Calculated properties

Task: estimate the BEEF-vdW result for BaAu2SnTe2Se2 (C2).
Answer: volume 34.6 Å³ per atom

Q: What does SevenNet-l3i5 (machine-learned potential) give for ZrTaGa (P4/nmm)?
A: The volume is 19.2 Å³ per atom.

Task: estimate the r2SCAN meta-GGA result for V3In (Pm-3n) (at 6 GPa).
Answer: volume 14.6 Å³ per atom

Q: What does r2SCAN meta-GGA give for Tl2Pb2IrO6 (P-1)?
A: The volume is 18.2 Å³ per atom.

Task: estimate the r2SCAN meta-GGA result for ZnBeGe2N4 (Pc).
Answer: volume 10.3 Å³ per atom

Q: What does r2SCAN meta-GGA give for CaLaInGa (F-43m)?
A: The volume is 27.8 Å³ per atom.

Task: estimate the HISS result for TiGeO4 (I-4m2) (biaxially strained by -2.4% in the (110) plane).
Answer: volume 10.5 Å³ per atom

Task: estimate the MACE-MPA-0 (machine-learned potential) result for AlPt (Pmma).
Answer: volume 14.7 Å³ per atom